Calculated properties

With PET-OMat-S (machine-learned potential), we obtain for NbNi2Rh3Al2 in P3m1 a wavenumber of the lowest-lying optical phonon at the Brillouin zone centre (negative if imaginary) of 96.18 cm⁻¹.

With DFT (r2SCAN), we obtain for PbCrPaO6 in P312 an electric field gradient Vzz at O of -6.83 ×10²¹ V/m², an asymmetry parameter η of the O EFG tensor of 0.68, a magnitude of the O quadrupole coupling constant of 4.23 MHz and a maximum oxygen nuclear quadrupole resonance (NQR) frequency of 1.18 MHz.

With DFT (r2SCAN), we obtain for ZnScGaO4 in Imma (at 600 K) a κ_lat (a axis) of 6.3 W/(m·K), a κ_lat (b axis) of 6.4 W/(m·K) and a phonon thermal conductivity parallel to c of 6.1 W/(m·K).

Calculations on La2Pd4GaAl3 in P-4m2 with DFT (r2SCAN) yield a volume-normalized absorption cross section of a small nanosphere in water (400–700 nm) of 31 μm²/μm³ and a volume-normalized absorption cross section of a small nanosphere in water (700–1350 nm) of 4.8 μm²/μm³.

Calculations on Ge2MoO7 in Cmmm with r²SCAN+rVV10 yield a formation energy of -1.77 eV per atom.

With DFT-PBEsol, we obtain for Zn2Cd3SSe4 in Imm2 (remark: without LO-TO splitting) a maximum zone-center phonon frequency (no LO-TO splitting) of 285 cm⁻¹.

Calculations on NaGaOS in Pmc21 with DFT (r2SCAN) yield a hole effective mass along [100] of 1.5 m0, a hole effective mass along the c axis of 2.0 m0 and an effective mass of holes in the b direction of 2.7 m0.

With DFT (r2SCAN), we obtain for Ba4Mg3Au2 in C2/m a convex hull distance ΔE_hull of 53 meV atom⁻¹, a cohesive energy of 2.61 eV per atom, a ρ of 5.19 g/cm3 and an energy of formation including the spin-orbit interaction of -0.375 eV per atom.

With DFT (r2SCAN), we obtain for KAu2O4 in I41/a (remark: without LO-TO splitting) a maximum zone-center phonon frequency (no LO-TO splitting) of 673 cm⁻¹.

With PBEsol+D3, we obtain for Ba2AuP in Fm-3m a harmonic mean of the directional hole effective masses of 0.247 m0, a shear modulus (VRH average) of 26.16 GPa, a Young's modulus (Voigt–Reuss–Hill average) of 65.84 GPa, an elastic tensor component C11 of 87.09 GPa and an elastic tensor component C12 of 24.55 GPa.

With r²SCAN+rVV10, we obtain for Ba2PdCuBi2 in P-6m2 an Im ε_inter at ħω = 0.5 eV of 8.4, an Im ε_inter at ħω = 0.75 eV of 8.7, an Im ε_inter at ħω = 1 eV of 17, an Im ε_inter at ħω = 1.25 eV of 7.7, an Im ε_inter at ħω = 1.5 eV of 8.8 and an Im ε_inter at ħω = 2 eV of 11.

With DFT (r2SCAN), we obtain for YPdPt2 in P4/mmm a bare Drude plasma energy of 4.94 eV, a minimum unscreened plasma energy over polarizations of 4.40 eV, a lowest plasmon energy of 12.47 eV, a percentage of solar radiation absorbed by an opaque slab of 45 %, a daylight transmittance of a 10 nm film of 15 % and a width of the hyperbolic frequency range of 0.00 eV.

With hybrid DFT (HSE06), we obtain for MgAuGaSe3 in Cm a theoretical minimum direct band gap of 0.687 eV.

With DFT (r2SCAN), we obtain for CoNiV4Se8 in P-1 (at 15 GPa) a largest Ni–ligand distance in the first coordination shell of 2.412 Å and a ΔV/V0 of -11.30 %.

With HSE06 + SOC, we obtain for electrons in In2ZrBr6 in P4/mnc a S at carrier concentration 1e+18 cm⁻³ and T = 600 K of -696 μV/K, a S at carrier concentration 1e+19 cm⁻³ and T = 600 K of -498 μV/K, a S at carrier concentration 1e+20 cm⁻³ and T = 600 K of -303 μV/K and a S at carrier concentration 1e+21 cm⁻³ and T = 600 K of -126 μV/K.

Calculations on ZrMoCr in Imma with DFT (r2SCAN) (remark: metallic, and in good metals electrons carry most of the heat) yield a ratio of bulk modulus to shear modulus of 2.69, a longitudinal wave velocity of 5.36 km s⁻¹, a transverse elastic wave velocity vt of 2.68 km s⁻¹, a Debye sound velocity vD of 3.00 km s⁻¹, a Debye temperature of 346 K and a κ_min of 0.90 W/(m·K).

With r²SCAN+rVV10, we obtain for Cr(C3H6O)2(SCN)2 in P-1 an E(VB) − E(VB−1) in the spin channel of the valence-band maximum of 1.04 eV.

With Boltzmann equation in r²SCAN, we obtain for zircon-type lutetium arsenate a fractional contribution of intermode tunnelling to κph at T = 300 K from the phonon Boltzmann equation in r2SCAN of 2.99 %, a lattice thermal conductivity anisotropy κ_max/κ_min at 300 K (r2SCAN) of 1.28, a minimum over directions of the r2SCAN lattice thermal conductivity (LTC) at 300 K of 9.74 W/(m·K), a mean relative phonon linewidth at 300 K (r2SCAN) of 1.4 % and a mean κ_lat at T = 300 K obtained by solving the phonon Boltzmann equation with r2SCAN force constants of 10.65 W/(m·K).

Calculations on TiVPd2Si4 in P4/mmm with DFT (LDA) yield a DOS near EF (about ±0.2 eV) of 0.633 states/eV per atom.

With DFT (r2SCAN), we obtain for AgIn8Ga2 in Immm a n(Ga 4s) per atom summed over filled states of 1.3, a normalized first moment of the occupied Ga 4s projected density of states about EF of -5.28 eV, a n(Ga 4p) per atom summed over filled states of 1.9 and a normalized first moment of the occupied Ga 4p projected density of states about EF of -3.67 eV.

Calculations on Zn4In3GaAs4Te4 in P1 with G0W0 with spin-orbit coupling yield a theoretical energy band gap of 1.25 eV.

With hybrid DFT (HSE06), we obtain for Pr3Si6N11 in P4bm a high-frequency dielectric constant of 4.87, a n of 2.21, an optical birefringence of 0.067, a reflectance R (hν < Eg) of 0.142 and an electronic polarisability of 33.6 Å³ per formula unit.

Calculations on rhombohedral PdCoO2(01-12) deposited on cubic NbRuSb(110) with r²SCAN+rVV10 yield a shortest interatomic distance across the interface of 1.98 Å and an interface dipole potential of 0.79 eV.

Calculations on a-Al2O3 covered by Ga3Cu with r²SCAN with HSE06 band edges (remark: a learned potential made the glass; doubtful) yield a hole Schottky barrier of 4.51 eV.